Ba8MgAu4 (space group C2/m, no. 12) / r2SCAN / principal component of the electric field gradient at the magnesium site -0.25 ×10²¹ V/m² / ηQ(Mg) 0.78 / Mg quadrupolar coupling constant CQ (absolute value) 1.22 MHz / highest Mg NQR frequency 0.334 MHz